Simulation summary

| formula | symmetry | theory | result |
|---|---|---|---|
| LaMg2Al2 | I4/mmm | r2SCAN meta-GGA | cell volume 242.5 Å³; number of formula units Z 2 |
| SrW2O6 | C2/m | r2SCAN meta-GGA | conventional cell volume (18 atoms) 252.2 Å³ |
| Sc2SbS | R-3m | HSE12s | volume of the unit cell (hexagonal axes, 12 atoms) 253.0 Å³ |
| SbSBr (antimony sulfobromide) | C2/m | PET-OMAD-S+D3(BJ) (machine-learned potential) | unit cell volume 290.1 Å³; number of formula units Z 4 |
| thortveitite-type magnesium pyroarsenate | C2/m | r2SCAN meta-GGA | unit cell volume 259.6 Å³; number of formula units Z 2 |
| In5GeSe3S | Cm | r2SCAN meta-GGA | unit cell volume (20 atoms) 479.4 Å³; volume per atom 23.97 Å³ |
| SnGeSe2 | Pmn21 | rev-vdW-DF2 | cell volume V (8 atoms) 202.6 Å³; volume per atom 25.33 Å³ |
| In4As3P | P-43m | GFN1-xTB (tight binding) | unit cell volume (8 atoms) 221.2 Å³; volume per atom 27.65 Å³ |
| Cu2Mn3NbO8 | P63mc | PBE+U | unit-cell volume (28 atoms) 322.0 Å³ |
| Nb2C | P42/mnm | SCAN | unit cell volume 86.46 Å³; number of formula units Z 2 |
| Mg3VO4 | P2/c | r2SCAN+U | cell volume V (16 atoms) 152.0 Å³ |
| Zr5C2N3 | R-3m | r2SCAN meta-GGA | unit cell volume (hexagonal axes) 374.3 Å³; number of formula units Z 3; volume per atom 12.48 Å³ |
| LaAg(SeO4)2 | P-1 | r2SCAN meta-GGA | unit cell volume (24 atoms) 351.8 Å³ |
| Sr19O18(O2) | P4/n | r2SCAN meta-GGA | conventional cell volume 1374 Å³; number of atoms in the cell 78 |
| EuAu2Al2 | P4/nmm | r2SCAN meta-GGA | unit cell volume (Z = 2) 205.6 Å³ |
| NaTlO2 | R-3m | PET-MAD-S 1.6 (machine-learned potential) | cell volume (hexagonal axes) 160.6 Å³; number of formula units Z 3; volume per atom 13.38 Å³ |
| chalcopyrite magnesium silicon arsenide | I-42d | WC | unit cell volume (Z = 4) 380.9 Å³ |
| RuZrN2 | P-6m2 | PET-OMat-S (machine-learned potential) | unit cell volume 44.33 Å³; number of atoms in the cell 4; volume per atom 11.08 Å³ |
| In2Ga2NSb3 | R-3m | SevenNet-0 (machine-learned potential) | unit cell volume (hexagonal axes) 538.5 Å³; number of atoms in the cell 24 |
| Ta2TiVB4 | P2/m | PET-OMat-S (machine-learned potential) | cell volume V (8 atoms) 91.27 Å³ |
| NiSi2 (nickel disilicide) | Pnnm | r2SCAN+rVV10 | conventional cell volume 80.27 Å³; number of formula units Z 2 |
| Sr3CaO4 | Pm-3m | SevenNet-0 (machine-learned potential) | cell volume 134.8 Å³; number of formula units Z 1; volume per atom 16.85 Å³ |
| InGa5B2Sb8 | R3m | HISS+SOC | volume of the conventional unit cell (hexagonal axes, 48 atoms) 1262 Å³ |
| YAgSe2 | C2/m | DFT (PBEsol) | volume of the unit cell (16 atoms) 397.0 Å³ |
| Ag3AsO4 (silver arsenate) | R3c | r2SCAN meta-GGA | cell volume (hexagonal axes, 48 atoms) 694.3 Å³; volume per atom 14.46 Å³ |
| Mg2MnCu3 | R3m | r2SCAN meta-GGA | conventional cell volume (hexagonal axes) 268.6 Å³; number of formula units Z 3 |
| Ga3V3As8 | P-6 | SevenNet-0 (machine-learned potential) | unit-cell volume 351.8 Å³; number of formula units Z 1 |
| TaIrPd | Cmcm | r2SCAN meta-GGA | unit-cell volume 186.0 Å³; number of atoms in the cell 12; volume per atom 15.50 Å³ |
| CoSb6Te2 | P-62m | r2SCAN meta-GGA | volume of the unit cell 243.9 Å³; number of formula units Z 1; volume per atom 27.10 Å³ |
| AgHZnP2O7 | P-1 | MACE-MPA-0 (machine-learned potential) | unit cell volume (Z = 2) 289.1 Å³; volume per atom 12.05 Å³ |
| Ge3Si2O10 | P-6 | DFT (PBE) | conventional cell volume (15 atoms) 333.2 Å³ |
| ScTcB2 | Amm2 | DFT (PBE) | unit cell volume (Z = 2) 88.00 Å³; volume per atom 11.00 Å³ |